Q: What does DFT (LDA) give for TiWO5 in Amm2?
A: The volume of the conventional unit cell is 177.6 Å³ and the number of atoms in the cell is 14.

Task: estimate the HISS result for HgZr5 in #123.
Answer: volume of the conventional unit cell (6 atoms) 138.3 Å³ and volume per atom 23.06 Å³

Task: estimate the r2SCAN+D3(BJ) result for Al2GaSe4Te2Tl3 in #8.
Answer: volume of the conventional unit cell 717.8 Å³ and number of atoms in the cell 24

Q: What does PET-MAD-S 1.6 (machine-learned potential) give for HfZrO4 in Pban?
A: The volume of the conventional unit cell is 134.5 Å³ and the number of atoms in the cell is 12.

Q: What does DFT-r2SCAN give for MgPd6Zn5 in Cmmm?
A: The volume of the conventional unit cell is 339.8 Å³ and the number of formula units Z is 2.

Q: What does DFT-r2SCAN give for S6Se2TiW3 in #166?
A: The volume of the conventional unit cell (hexagonal axes, 36 atoms) is 678.9 Å³.

Task: estimate the DFT-PBEsol result for Mg2Pb5S4Se3 in R3m.
Answer: volume of the conventional unit cell (hexagonal axes, 42 atoms) 1029 Å³

Task: estimate the WC result for Ni2MnTl in Fm-3m.
Answer: volume of the conventional unit cell (Z = 4) 219.8 Å³

Task: estimate the r2SCAN+rVV10 result for In2SnTe4 in #12.
Answer: volume of the conventional unit cell (Z = 2) 443.5 Å³ and volume per atom 31.68 Å³

Q: What does PET-OMat-S (machine-learned potential) give for PbSn2Te5Zn2 in #107?
A: The volume of the conventional unit cell is 605.7 Å³ and the number of formula units Z is 2.

Q: What does DFT-r2SCAN give for HfTa3C2As2 in P3m1?
A: The volume of the conventional unit cell is 116.1 Å³ and the number of formula units Z is 1.

Q: What does PET-OMat-S (machine-learned potential) give for PbMgSe2 in R-3m?
A: The volume of the conventional unit cell (hexagonal axes) is 304.3 Å³, the number of atoms in the cell is 12 and the volume per atom is 25.36 Å³.

Q: What does N12 give for HgNa2Se2 in #139?
A: The volume of the conventional unit cell (10 atoms) is 295.3 Å³.

Q: What does optB88-vdW give for HfNbSe3Te in #156?
A: The volume of the conventional unit cell (Z = 1) is 154.1 Å³ and the volume per atom is 25.68 Å³.

Task: estimate the r2SCAN+SOC result for BaRaSe2 in #166.
Answer: volume of the conventional unit cell (hexagonal axes) 460.0 Å³ and number of atoms in the cell 12

Q: What does HISS give for AgHf2W in #123?
A: The volume of the conventional unit cell (4 atoms) is 77.24 Å³.

Q: What does DFT-r2SCAN give for C2Ge3Si2Sn in #25?
A: The volume of the conventional unit cell (8 atoms) is 129.0 Å³.

Task: estimate the DFT-HSE06 result for CdCu2Ga2S6Zn in #1.
Answer: volume of the conventional unit cell 241.7 Å³ and number of formula units Z 1

Task: estimate the PET-OMAD-S (machine-learned potential) result for Mo3Nb4Ta2W3 in #139.
Answer: volume of the conventional unit cell (Z = 2) 394.3 Å³

Q: What does MACE-MPA-0 (machine-learned potential) give for Ru2Pt in Immm?
A: The volume of the conventional unit cell (Z = 2) is 86.91 Å³ and the volume per atom is 14.48 Å³.

Task: estimate the DFT-r2SCAN result for C3GeSi3Sn in #6.
Answer: volume of the conventional unit cell (8 atoms) 111.7 Å³

Q: What does DFT-r2SCAN give for CaPPt3 in #107?
A: The volume of the conventional unit cell is 174.1 Å³ and the number of formula units Z is 2.

Q: What does r2SCAN+rVV10 give for Cs3PbSb3 in #8?
A: The volume of the conventional unit cell (Z = 2) is 625.4 Å³.

Task: estimate the r2SCAN+rVV10 result for β-BH4Na in #137.
Answer: volume of the conventional unit cell (12 atoms) 104.6 Å³